CuNiPdSe4 [Imma] | r²SCAN | magnetisation 0.082 T | spin polarisation at Fermi level 47 %
SrLa2Pt [R3m] | r²SCAN | magnetisation 0.023 T
La2AuSn [P21/m] | r²SCAN | magnetisation 0.062 T | spin polarisation at Fermi level 29 %
K2CdPuS4 [P2/m] | r2SCAN+rVV10 | magnetisation 0.23 T